crystal, symmetry, functional, remark, result
CsK2La3S6, "C2/m, monoclinic", DFT (PBEsol), -, cell volume V 709.7 Å³; number of atoms in the cell 24
Cd4Zn4S7Se, "P3m1, trigonal", PET-OMat-S (machine-learned potential), -, cell volume 377.0 Å³; number of atoms in the cell 16; volume per atom 23.57 Å³
ScZn2Al3, "P6/mmm, hexagonal", DFT (PBEsol), -, unit cell volume 101.8 Å³; number of formula units Z 1
zinc-blende TaN, F-43m, optB88-vdW, -, volume of the conventional unit cell 107.9 Å³; number of formula units Z 4
Pb2Hg3Te5, "I-4m2, tetragonal", DFT-LDA, -, cell volume V 754.6 Å³; number of formula units Z 2
V2Ir3Al, "P4/mmm, tetragonal", r²SCAN+SOC, -, conventional cell volume (Z = 1) 81.55 Å³
In2GaAlN4, "C2, monoclinic", DFT (r2SCAN), -, unit cell volume 208.6 Å³; number of formula units Z 2; volume per atom 13.04 Å³
YScMg, "Cmcm, orthorhombic", DFT (r2SCAN), -, volume of the unit cell 321.1 Å³; number of atoms in the cell 12; volume per atom 26.76 Å³
CrMnAs2, "Pmc21, orthorhombic", DFT (PBE), -, unit cell volume (8 atoms) 118.7 Å³
calcite-type MnCO3, -, PBE+U, not the ground state, "volume of the conventional unit cell (hexagonal axes, 30 atoms) 320.4 Å³; volume per atom 10.68 Å³"
half-Heusler TaFeSb, -, PET-OMat-S (machine-learned potential), -, unit-cell volume (Z = 4) 211.0 Å³; volume per atom 17.58 Å³
CrRu8, "I4/mmm, tetragonal", GAM, -, volume of the conventional unit cell 243.6 Å³; number of atoms in the cell 18
ZrMoCoSi2, I-4m2, DFT (PBEsol), -, unit-cell volume (10 atoms) 148.7 Å³
AgBiNH, "R3m, rhombohedral", vdW-DF, -, "volume of the unit cell (hexagonal axes, 12 atoms) 218.2 Å³; volume per atom 18.19 Å³"
Ba2Pt4Ga3Si, P-4m2, DFT (r2SCAN), -, unit cell volume (Z = 1) 206.8 Å³; volume per atom 20.68 Å³
HfRuSi, Pnma, DFT (r2SCAN), -, cell volume (Z = 4) 189.0 Å³
ScBiS2, C2/c, DFT (r2SCAN), -, unit cell volume (16 atoms) 396.0 Å³
CuI2Cl, "P21/m, monoclinic", DFT (PBEsol), -, unit cell volume 233.9 Å³; number of atoms in the cell 8
K2AgBr4, "P4/mmm, tetragonal", r²SCAN+rVV10, -, cell volume V 230.1 Å³; number of formula units Z 1
α-Cd3P2, -, MS2, -, unit cell volume (Z = 8) 938.8 Å³
CuB2C8N8, "C2/m, monoclinic", r²SCAN+D3(BJ)-ATM, -, unit cell volume 564.8 Å³; number of atoms in the cell 38; volume per atom 14.86 Å³
VTaP2, "Imm2, orthorhombic", r²SCAN+D3(BJ)-ATM, -, volume of the conventional unit cell 115.1 Å³; number of formula units Z 2
Hg2In3, R-3m, DFT (r2SCAN), -, "unit-cell volume (hexagonal axes, Z = 3) 388.9 Å³"
Sn5S4Se, I4/mmm, PET-OMat-S (machine-learned potential), -, unit cell volume (20 atoms) 511.2 Å³
BiSbO4, "I41/amd, tetragonal", DFT (PBEsol), -, cell volume (Z = 4) 379.6 Å³; volume per atom 15.82 Å³
GeSi3O8, C2/m, DFT (PBE), -, volume of the unit cell 203.0 Å³; number of formula units Z 2
AlN, F-43m, TPSS, -, cell volume V 84.42 Å³; number of formula units Z 4
Zr2Cu3AgGe4, "C222, orthorhombic", PET-OMAD-S (machine-learned potential), -, unit cell volume (20 atoms) 315.7 Å³; volume per atom 15.79 Å³
LiCu2Zn, "Fm-3m, cubic", PET-OMAD-S (machine-learned potential), -, volume of the unit cell 192.9 Å³; number of formula units Z 4
Ag3AuHg2O8, "P-1, triclinic", MACE-MPA-0 (machine-learned potential), -, unit cell volume 191.7 Å³; number of atoms in the cell 14
CaTlO3, "Pm-3m, cubic", DFT (r2SCAN), -, cell volume V (Z = 1) 73.48 Å³
Tl2NbSCl5, "I4mm, tetragonal", DFT (r2SCAN), -, unit-cell volume (18 atoms) 489.0 Å³